r²SCAN+rVV10 with HSE06 band edges predicts that a Li-for-Sn substitution in orthorhombic SnSe [#62] (in the growth that favours it most) has a defect formation energy ΔH_D,q (q = 0, E_F = E_V) of 0.85 eV and a defect formation energy ΔH_D,q (q = -1, E_F = E_V) of 0.86 eV. DFT (r2SCAN) predicts that Au6SnSb2 [#43] has a Sb 5s orbital occupancy per atom of 1.8, a normalized first moment of the occupied Sb 5s projected density of states about E_F of -9.58 eV, a Sb 5p orbital occupancy per atom of 3.5 and a normalized first moment of the occupied Sb 5p projected density of states about E_F of -3.80 eV. DFT (r2SCAN) predicts that Si7C [P-43m] has a solar-weighted absorptance of an optically thick sample of 65 %, a T_lum (film thickness 10 nm) of 54 % and an interband ε_2 averaged over 800–2500 nm of 1.4. DFT (r2SCAN) gives TiCoIrPt [Pmmm] a modulus of the cobalt nuclear quadrupole coupling e²Qq/h of 35.7 MHz and a highest nuclear quadrupole resonance frequency of cobalt of 7.26 MHz. r²SCAN+rVV10 and r²SCAN gives CuGaTeSe [#24] a highest longitudinal piezoelectric constant e of 0.08 C/m2, a maximum longitudinal piezoelectric strain coefficient of 1.0 pC/N, a maximum piezoelectric strain constant in shear of 1.9 pC/N, an unsigned hydrostatic piezo coefficient d_h of 0.0 pC/N, a largest longitudinal open-circuit electric field per unit uniaxial stress of 8.5 mV m/N and a maximum k_t² of 0.0 %. r²SCAN+rVV10 predicts that Nb3Si2(100) [P4/mbm] on a Cu2CdSiSe4(110) [Pmn21] substrate (remark: this method failed a lab check: work of separation) has a work per unit area to separate the interface into two free surfaces of 2.13 J/m². PET-OMat-S (machine-learned potential) gives NiCo2Al3 [#139] a G_VRH of 76.26 GPa, a Young's modulus E in the Hill approximation of 198.5 GPa, a c11 of 303.2 GPa, a c12 of 51.19 GPa, a c13 of 148.6 GPa and a c33 of 197.7 GPa. hybrid DFT (HSE06) predicts that C on P's site in HgGa4P4Se [R3m] (site 3a at 0 0 0.84) has a (0/-) defect level above the top of the valence band of 0.05 eV and a (0/-) defect level below the bottom of the conduction band of 1.58 eV. HSE06+BSE predicts that La4PtO8 [#65] (at 6 GPa) (remark: doubtful) has an E_b (lowest direct exciton) of 1.158 eV. DFT (r2SCAN) gives LaSnGe [#63] an ε′(633 nm) of 0.06 and an ε_2 at 633 nm of 14. hybrid DFT (HSE06) gives Li2Tl3NpS6 [C2/m] a calculated bandgap of 1.63 eV. DFT (PBEsol) gives CaScLi2Ga2 [#164] (remark: without LO-TO splitting) a top zone-centre optical mode of 407 cm⁻¹. rMGGAC predicts that MgZrIrCu [#216] has an electronic density of states near the Fermi level (within about 0.2 eV) of 0.606 states/eV per atom and a mean Fermi velocity ⟨v_F⟩ of 4.377 10⁵ m/s. DFT (r2SCAN) predicts that rock-salt CaS [Fm-3m] has an aa component of the lattice thermal conductivity tensor at room temperature (BTE with r2SCAN force constants) of 27.07 W/(m K), a b-axis lattice thermal conductivity at room temperature from the Boltzmann transport equation with r2SCAN of 27.07 W/(m K), a κ_L,c(300 K) from DFT (r2SCAN) + phonon BTE of 27.07 W/(m K), a r2SCAN BTE mean free path Λ_50 at 50% thermal conductivity accumulation at room temperature of 41.5 nm, an isotope-pure κ_ph at room temperature, averaged over directions (BTE, r2SCAN) of 29.28 W/(m K) and a 4-phonon to total scattering rate ratio for heat-carrying modes (phonon BTE, r2SCAN, 300 K) of 17.3 %. DFT (r2SCAN) gives RhAu5Zn6 [#71] a principal EFG component V_zz at the Rh site of 0.78 ×10²¹ V/m². DFT (r2SCAN) gives EuPtTiTe5 [#36] (remark: the magnetic order is undecided) a largest atom-resolved magnetic moment of 6.80 μ_B, a magnetic polarization J of 0.36 T, a Fermi-level spin polarization magnitude of 82 % and a FM stabilisation energy against the most favourable competing order of 4 meV per magnetic atom. DFT (r2SCAN) predicts that Ti3Ta2Nb3 [Immm] has a log-log slope of magnetic moment versus volume of 6.45 and a modulus of hydrostatic compression of 128 GPa. r²SCAN+rVV10 gives a-Si0.7Al0.24B0.06O0.44N0.94 (remark: a learned potential made the glass; this method failed its lab check; its conductivities tend to be low) a diffuson thermal conductivity (Allen-Feldman) at room temperature of 1.33 W/(m K) and a thermal diffusivity coefficient at room temperature of 0.632 mm²/s. DFT (r2SCAN) predicts that LiCaGaF6 [P-31c] has a maximum phonon frequency of 599 cm⁻¹, a highest zone-centre LO frequency of 599 cm⁻¹, a mean phonon frequency of 295 cm⁻¹, a Debye temperature from the first moment of the phonon density of states of 565 K, a largest frequency gap in the phonon band structure of 0 cm⁻¹ and a zero-point energy of 54.8 meV atom⁻¹. r²SCAN+SOC gives electrons in Sr2PtO3 [Immm] (remark: The undoped crystal's own electrons and holes change the coefficient by 10 μV/K or more up to 10¹⁸ per cm³ at 600 K and up to 10¹⁹ at 900 K, and the second set's often at heavier doping and lower temperature too. Those values hang on the gap, and on giving electrons and holes the same relaxation time. r2SCAN usually makes a gap too narrow. HSE06 gives these bands a gap of 1.98 eV) a maximum PF/τ at room temperature of 37 ×10¹⁰ W/(m K² s), a maximum PF/τ at 600 K of 67 ×10¹⁰ W/(m K² s) and a maximum PF/τ at 900 K of 93 ×10¹⁰ W/(m K² s). r²SCAN+rVV10 gives ordered AgTe0.5S1.5 [#36] (remark: has imaginary modes) a lowest phonon frequency ω_min (imaginary shown as negative) of -29 cm⁻¹, a maximum phonon frequency of 354 cm⁻¹ and a highest zone-centre LO frequency of 353 cm⁻¹. hybrid DFT (HSE06) gives Mn6S4SeTe [#8] (+1.5% uniaxial strain along [001]) (remark: not the ground state) a net spin moment of 2.50 μB per atom. r²SCAN+rVV10 gives TiB(001) [Pnma] on an InSe(0001) [R3m] substrate (remark: this method failed a lab check: work of separation) a work per unit area to separate the interface into two free surfaces of 1.87 J/m². DFT (r2SCAN) predicts that Ta3NbC3P2 [P2/m] has a ΔH_f of -0.62 eV atom⁻¹.